- RhAuBi₄ (C2/c, #15): r2SCAN+rVV10 formation energy -0.04 eV atom⁻¹
- Ba₂Sr₂Ca₄Si₃Ge (I4mm, #107): DFT-r2SCAN D_calc 3.247 g/cm³, mean nearest-neighbor separation 3.104 Å, unit cell dimension a 7.086 Å, c 15.62 Å, average Ca-site bond length (4 nearest neighbors) 3.048 Å
- (101)-oriented YPdSn surface (Pnma, #62), Y-terminated, with YPdSn beneath: DFT-r2SCAN scalar surface stress ½ Tr f (positive if tensile) 0.5 N/m
- ZrCuP₂ (P4/nmm, #129): DFT-r2SCAN modulus of elasticity in shear 68.8 GPa, E 178 GPa, transverse contraction ratio 0.29, D_calc 5.97 g/cm³, bulk modulus −V(∂P/∂V) 141 GPa, universal anisotropy 0.05
- stannite CCdTS (I-42m, #121), temperature: 300: Boltzmann equation in PET-MAD, on a structure that the potential relaxed and DFT didn't relative coherence contribution to the lattice thermal conductivity at 300 K (BTE, machine-learned potential) 2.44 %, four-phonon scattering fraction for heat-carrying phonons at 300 K (BTE, MLIP) 22.7 %, MLIP-BTE mean free path Λ50 at 50% thermal conductivity accumulation at 300 K 126.0 nm, 300 K lattice thermal conductivity (LTC) along a from the Peierls–Boltzmann equation using a machine-learned potential 5.91 W/(m·K), phononic thermal conductivity κph parallel to the crystallographic b axis at 300 K from the BTE with a machine learning potential (MLP) 5.91 W/(m·K), κL,c(300 K) from MLIP + phonon BTE 5.21 W/(m·K)
- AgSnVO₅ (C2/c, #15), electron carriers: HSE06 + SOC thermoelectric power at 600 K and a carrier density of 1e+18 cm⁻³ -607 μV K⁻¹, thermoelectric power at 600 K and a carrier density of 1e+19 cm⁻³ -409 μV K⁻¹, thermoelectric power at 600 K and a carrier density of 1e+20 cm⁻³ -218 μV K⁻¹, thermoelectric power at 600 K and a carrier density of 1e+21 cm⁻³ -71 μV K⁻¹
- CsAgTiTe₃ (P2₁/m, #11): r2SCAN+rVV10 hull distance 36 meV per atom, E_coh 3.55 eV atom⁻¹, D_calc 5.83 g/cm³, ΔHf (incl. SOC) -0.818 eV atom⁻¹
- (0001)-oriented CaZnSi surface (P6₃/mmc, #194): DFT-r2SCAN electron work function 1.55 eV
- VCr2Rh5 (I4/mmm): DFT-r2SCAN μ0M 0.35 T, Fermi-level spin polarization -6 %
- CsLiN₂H₄S₂O₆ (P-1, #2), valence-band holes: r2SCAN + SOC (remark: The holes are so heavy that they may hop rather than move in bands, which the calculation assumes) thermoelectric power at 300 K and a carrier density of 1e+18 cm⁻³ 722 μV K⁻¹, thermoelectric power at 300 K and a carrier density of 1e+19 cm⁻³ 524 μV K⁻¹, thermoelectric power at 300 K and a carrier density of 1e+20 cm⁻³ 326 μV K⁻¹, thermoelectric power at 300 K and a carrier density of 1e+21 cm⁻³ 131 μV K⁻¹
- Hf2TiPt2Ni2As4 (Pm), Cu substituting for Ni (9-fold site), 1 in 6: DFT-r2SCAN DOS within ~0.4 eV of EF 0.338 states/eV per atom
- Zn3Cd3Se2Te4 (P3m1): DFT-r2SCAN electron band mass 0.11 m_e
- PuPtH₆ (R-3m, #166): DFT-r2SCAN reflectance at a wavelength of 450 nm 14 %, reflectance at a wavelength of 550 nm 12 %, reflectance at a wavelength of 633 nm 15 %, reflectance at a wavelength of 650 nm 15 %
- (110)-oriented Rb₄KF₅ surface (I4/m, #87), thickness t = 12.4 Å: DFT-PBEsol γ_surf 0.27 J/m²
- V₂RhGa (P4/mmm, #123): DFT-r2SCAN formation energy -0.40 eV atom⁻¹
- Ti₁₂SnBi₃ (Pmmm, #47): DFT-r2SCAN slope of ln(magnetic moment) vs. ln(volume) 1.57, bulk modulus −V(∂P/∂V) 108 GPa
- Ba₂TeSe₂ (I4/mmm, #139), valence-band holes: HSE06 + SOC thermoelectric power at 900 K and a carrier density of 1e+18 cm⁻³ 723 μV K⁻¹, thermoelectric power at 900 K and a carrier density of 1e+19 cm⁻³ 525 μV K⁻¹, thermoelectric power at 900 K and a carrier density of 1e+20 cm⁻³ 328 μV K⁻¹, thermoelectric power at 900 K and a carrier density of 1e+21 cm⁻³ 136 μV K⁻¹
- Na3PtGa3O8 (R-3m): DFT-r2SCAN absolute value of the nuclear quadrupole coupling constant of gallium 12.7 MHz, Ga NQR frequency ν_NQR (highest line) 6.44 MHz
- CdSnSe₂ (P4/mmm, #123), keeping the CdHgSe₂ lattice: BEEF-vdW lowest Γ-point phonon frequency excluding acoustic modes (imaginary reported as negative) 41.01 cm-1
- caesium dichlorobromide (CsBrCl₂) (R-3m, #166): vdW-DF-cx elastic stiffness constant C13 1.17 GPa, elastic stiffness constant C33 41.43 GPa, elastic stiffness constant C44 4.49 GPa, νH 0.254, polycrystalline longitudinal sound velocity 2.486 km/s, isotropic aggregate VS 1.428 km/s
- Ga2Se5 (I4/m), temperature: 900, bands: hse06, carriers: holes, doping: 19: perturbation theory (r2SCAN) AMSET input high-frequency relative permittivity 9.2
- potassium ferrate(VI) (K₂FeO₄) (Pnma, #62): r2SCAN+U electron band mass 5.20 m_e
- Na2Ti4O9 (P-1): r2SCAN+rVV10 V/N 11.6 Å³/atom
- CuInGeSe4 (I-4), at 300 K: r2SCAN+rVV10 lattice contribution to the thermal conductivity parallel to a 4.0 W/(m·K), κL,b 4.0 W/(m·K), c-axis lattice thermal conductivity 6.1 W/(m·K)
- CaAuZn₂Si (I4mm, #107), -3.6% [100] uniaxial strain: HISS V/N 18.6 Å³/atom
- Hf₂As₂TeS (Imm2, #44): DFT-HSE06 calculated Eg^SOC 0.00 eV
- CuGaSeS (I2₁2₁2₁, #24), point defect V(Se): r2SCAN with HSE06 band edges (0/2+) level relative to the valence band maximum 0.20 eV, (0/2+) level's depth below the conduction band minimum 1.55 eV
- Pt₂Cu (Fd-3m, #227): SCAN+rVV10 DOS within ~0.2 eV of EF 0.406 states/eV per atom
- Cs3ReO4 (I-42m): rev-vdW-DF2 D_calc 5.71 g/cm³, decomposition energy (negative if stable) -20 meV per atom
- Sc₃MgIr₂ (P4/mmm, #123): the bands' velocities (r2SCAN, with PBEsol's spin-orbit correction) unscreened plasma frequency (r2SCAN, spin-orbit corrected where applicable) 3.90 eV
- (11-20)-oriented V₃AsTe₃ surface (P6₃/m, #176), terminated by a half layer of As, with V beneath: DFT-r2SCAN scalar surface stress ½ Tr f (positive if tensile) 0.6 N/m
- Cr₃MoSe₈ (Pm, #6): r2SCAN+rVV10 largest local spin moment inside an integration sphere 2.17 μB